First-principles data

VASP (PBEsol) predicts that strained Si (ε = +0.11%) with As concentration 1.2×10¹⁵ cm⁻³ has a binding energy (BE) of 35.3 meV, a root-mean-square radius of 3.09 nm and an impurity freeze-out temperature of 64.4 K.